Computed values

Task: estimate the MACE-MPA-0 (machine-learned potential) result for Ti$_3$Ni$_3$Si$_2$Ge in P$\bar{6}$.
Answer: lowest optical phonon at the zone centre (negative if imaginary) 118.6 cm⁻¹

Task: estimate the PET-OMat-S (machine-learned potential) result for LaTi$_2$AlC in P4/mmm.
Answer: lowest optical phonon at the zone centre (negative if imaginary) -113.9 cm⁻¹